DD-r2SCANH predicts that CaAl2P2 [P6_3/mmc] has a bandgap difference (lowest direct − fundamental, DD-r2SCANH) of 1.61 eV.
DD-r2SCANH with spin-orbit coupling predicts that K2ZnZrSe3S [Pm] has a bandgap difference (lowest direct − fundamental, DD-r2SCANH) of 0.00 eV.
DD-r2SCANH with spin-orbit coupling predicts that LiHgAsS4 [I-4] has a bandgap difference (lowest direct − fundamental, DD-r2SCANH) of 0.02 eV.
DD-r2SCANH gives KNa5(O2)3 [Amm2] a bandgap difference (lowest direct − fundamental, DD-r2SCANH) of 0.33 eV.